DFT results

| Compound | Symmetry | Method | Result |
|---|---|---|---|
| monoclinic platinum gallium sulfide (PtGa₂S₄) | C2/m | rVV10 | conventional cell volume 300.9 Å³; number of formula units Z 2; volume per atom 21.49 Å³ |
| PbLaBi3Nb2O11Te | C2/m | DFT-r2SCAN | conventional cell volume 1213 Å³; number of formula units Z 4; volume per atom 15.96 Å³ |
| orthorhombic palladium platinum germanide (Pd₄Pt₂Ge₃) | Amm2 | PET-OMat-S (machine-learned potential) | conventional cell volume (Z = 2) 282.0 Å³ |
| hexagonal titanium vanadium carbide (Ti₂VC₃) | P6₃/mmc | DFT-r2SCAN | conventional cell volume (Z = 2) 116.4 Å³ |
| tetragonal TiAg₆Al₂ intermetallic | I4/mmm | DFT-r2SCAN | conventional cell volume 301.3 Å³; number of atoms in the cell 18; volume per atom 16.74 Å³ |
| hexagonal tantalum germanide (TaGe) | P6₃/mmc | optB88-vdW | conventional cell volume (4 atoms) 88.39 Å³; volume per atom 22.10 Å³ |
| trigonal manganese molybdenum phosphide (MnMoP₂) | P-3m1 | DFT-PBEsol | conventional cell volume (Z = 1) 52.32 Å³ |
| monoclinic zinc cadmium scandium selenide (ZnCdSc₄Se₈) | C2 | DFT-PBEsol | conventional cell volume 777.7 Å³; number of formula units Z 2 |
| PNH3Cl3 | P-1 | r2SCAN+D4 | conventional cell volume (16 atoms) 289.8 Å³ |
| monoclinic Cu₂AsO₄Cl | P2₁/m | DFT-r2SCAN | conventional cell volume (Z = 2) 224.6 Å³ |
| CoPdNi2 | I-4m2 | PET-OMat-S (machine-learned potential) | conventional cell volume 96.09 Å³; number of atoms in the cell 8 |
| tetragonal NiCo₂Cd₃ intermetallic | P4/mmm | PET-OMat-S (machine-learned potential) | conventional cell volume 91.59 Å³; number of atoms in the cell 6; volume per atom 15.26 Å³ |
| trigonal lanthanum scandium oxide (LaScO₃) | P3m1 | DFT-PBE | conventional cell volume (Z = 1) 70.89 Å³ |
| body-centered cubic elemental potassium | - | DFT-PBEsol | conventional cell volume 136.7 Å³; number of atoms in the cell 2 |
| orthorhombic tin zinc oxide (Sn₂ZnO₃) | Pmmn | DFT (LDA) | conventional cell volume 200.6 Å³; number of formula units Z 2 |
| alpha-SnO | P4/nmm | r2SCAN+rVV10 | conventional cell volume (4 atoms) 68.59 Å³; volume per atom 17.15 Å³ |
| Li2HgSn | F-43m | r2SCAN+rVV10 | conventional cell volume (16 atoms) 303.8 Å³; volume per atom 18.99 Å³ |
| tetragonal hafnium copper antimonide (Hf₂CuSb₃) | P-4m2 | r2SCAN+rVV10 | conventional cell volume 128.6 Å³; number of atoms in the cell 6 |
| trigonal Zn₃Pd₂Ni₂La₂Ge₃ | P-3m1 | PET-OMat-S (machine-learned potential) | conventional cell volume (Z = 1) 214.6 Å³ |
| monoclinic Mg₄ClF₇ | Pm | mBEEF | conventional cell volume (Z = 1) 163.5 Å³ |
| monoclinic Ag₂Te₃O₈ | P2₁/c | DFT-r2SCAN | conventional cell volume 782.6 Å³; number of formula units Z 4; volume per atom 15.05 Å³ |
| PbMo2O5(SeO3)2 | P-1 | r2SCAN+rVV10 | conventional cell volume 465.6 Å³; number of formula units Z 2 |
| rhombohedral cerium magnesium sulfide (Ce₆MgS₁₂) | R-3 | r2SCAN+rVV10 | conventional cell volume (hexagonal axes) 1408 Å³; number of atoms in the cell 57; volume per atom 24.71 Å³ |
| Mg2Ir2Al | I4/mmm | DFT-r2SCAN | conventional cell volume 153.8 Å³; number of formula units Z 2 |